DFT results

formula  symmetry  method  remark  result
sulvanite-type Cu$_3$TaTe$_4$  -  HSE06 with spin-orbit coupling where it matters, at 300 K  -  conduction-band DOS effective mass from HSE06 3.08 m₀
Sr$_6$HoSc(BO$_3$)$_6$  R-3, rhombohedral  HSE06  without spin-orbit coupling  conduction-band DOS effective mass from HSE06 0.90 m₀; electron complexity factor (HSE06) 0.8; HSE06 electron effective mass along the lightest direction 0.96 m₀; effective mass m* of electrons along the axis of largest mass from the HSE06 hybrid functional 1.16 m₀; minimum same-k energy spacing from the lowest conduction band to the next near the conduction band minimum in HSE06 0.03 eV; assured electron complexity factor (HSE06) 0.8
Ga$_2$SiS  I-42d, tetragonal  HSE06 with spin-orbit coupling where it matters, at 300 K  -  conduction-band DOS effective mass from HSE06 1.13 m₀